Calculated properties

ZrTi2NiIr2Al3 (Amm2) / r²SCAN / elastic tensor component C44: 82.2 GPa / elastic tensor component C55: 112 GPa / elastic tensor component C66: 104 GPa
Fe4Pd15Bi (P4/mmm, no. 123) / r2SCAN+SOC / magneto-crystalline anisotropy energy density K_MCA: -1.10 MJ/m³ / MCA energy: -0.51 meV per magnetic atom / spin magnetization μ₀M: 0.70 T
Ag2TeS3 (C2/c, no. 15) / r²SCAN / Ag 4d partial density of states at the Fermi level per eV per Ag atom: 0.017 / Te 5s partial density of states at the Fermi level per eV per Te atom: 0.009 / Te 5p partial density of states at the Fermi level per eV per Te atom: 0.033 / S 3p partial density of states at the Fermi level per eV per S atom: 0.037
Ag5Al (P4/mmm) / MS-B86bl / density of states within about 0.2 eV of the Fermi energy: 0.285 states/eV per atom
YS2 (P2_1/c, no. 14) / r²SCAN / elastic tensor component C11: 177 GPa / elastic tensor component C12: 57.9 GPa / elastic tensor component C13: 44.6 GPa / elastic tensor component C22: 140 GPa / elastic tensor component C23: 53.7 GPa / elastic tensor component C33: 140 GPa
Hf2CrFe3 (R-3m, no. 166) / r²SCAN (remark: metallic, and in good metals electrons carry most of the heat) / K/G: 1.85 / longitudinal sound velocity vL: 4.76 km/s / transverse sound velocity: 2.67 km/s / average sound velocity: 2.97 km/s / Debye temperature (ΘD): 363 K / glass limit of κ_lat: 0.94 W m-1 K-1
PbMnIn4S8 (R3m, no. 160) / HSE06 / theoretical Eg: 0.00 eV
BeAlAsTe (P63mc), bands: hse06, direction: fastest, kelvin: 300, field: 100, length: 50 / ensemble Monte Carlo (on r2SCAN's valleys corrected by HSE06) / longitudinal electron mobility (∥ E, Monte Carlo): 260 cm² V⁻¹ s⁻¹
CaMgPt2Ga2 (P-3m1, no. 164) / r²SCAN / width of the hyperbolic region: 0.00 eV / average interband contribution to Im(ε) in the 800–2500 nm range: 17
Sr3Fe2O4Cl2 (I4/mmm) / r2SCAN+U / energy above the ground-state hull: 41 meV per atom / density: 4.62 g/cm^3
CaMgPt2Al2 (10-10) surface (P-3m1, no. 164), 3.8 Å thick film / LDA (remark: doubtful: it includes the strain energy of another functional's geometry) / γ_surf: 1.79 J/m²
TlCuF3 (I4/mcm) / r²SCAN / largest local moment: 0.72 Bohr magnetons / magnetic polarization J: 0.00 T / energy change from FM to the most stable non-FM ordering: -60 meV per magnetic atom
NaSb0.75Ta0.25O3/Ag0.5K0.5TaO3 heterojunction on a (001) NaSb0.75Ta0.25O3 substrate / a dielectric-dependent hybrid+SOC (remark: this method failed a lab check: barrier for electrons) / Ec(K0.5Ag0.5TaO3) - Ec(NaTa0.25Sb0.75O3): -0.136 eV
BaIr2B2 (I4/mmm, no. 139) / PBEsol+SOC / superconducting critical temperature Tc at μ* = 0.10: 0.00 K / superconducting critical temperature Tc at μ* = 0.16: 0.00 K
FeRh4CuIn2 (P4/mmm, no. 123) / r²SCAN / imaginary part of the interband dielectric function at 3 eV: 14 / imaginary part of the interband dielectric function at 5 eV: 6.8
AgIn5Se4S4 (P-42m, no. 111), at T = 600 K / r2SCAN+rVV10 / frequency at 50% cumulative lattice thermal conductivity: 27 cm-1 / frequency at 90% cumulative lattice thermal conductivity: 74 cm-1
Cs3PmU2S6 (C2/m) / r2SCAN+rVV10 (remark: 4f levels left out) / total mag. moment w/o 4f contribution: 6 μB per formula unit / magnetic polarization J with 4f moments omitted: 0.19 T / degree of spin polarisation at the Fermi energy in per cent (4f moments omitted): 96
NaScVF6 (P42nm) / r2SCAN+U / V/N: 13.1 Å³ per atom
La6Cu5Ga (Cmmm, no. 65) / r²SCAN / Re(ε) at 633 nm: -3.1 / ε2 at 633 nm: 17
LiLa4AuO8 (Cmmm, no. 65) / r²SCAN / dE_g/dP: 7.5 meV/GPa / theoretical dE_g/d ln V: -0.93 eV / theoretical direct band gap deformation potential ∂Eg,dir/∂ln V: -0.93 eV / bulk modulus (K): 123 GPa
Na4Co7(PO4)6 (Cm) / r2SCAN+U / energy above the ground-state hull: 4 meV per atom / density: 3.79 g/cm^3
DyCoSn2 (P-1, no. 2) / r²SCAN (remark: 4f levels left out) / N(EF) including spin-orbit coupling: 0.29 per eV per atom
Zn4TeSeCl4 (C2/m, no. 12) / rVV10 (remark: doubtful: the cells may differ in a second way, such as a distortion that only some of them made, so their differences needn't come from the stated change) / largest normal-mode wavenumber at the simulation cell's Brillouin-zone center: 269.5 cm-1
C10H10BaO8S2 (C2/c, no. 15) / r2SCAN+rVV10 / O 2p orbital occupancy per atom: 4.9 / centre of gravity of the occupied O 2p states with respect to the top of the valence band: -3.51 eV / S 3p orbital occupancy per atom: 1.5 / centre of gravity of the occupied S 3p states with respect to the top of the valence band: -6.95 eV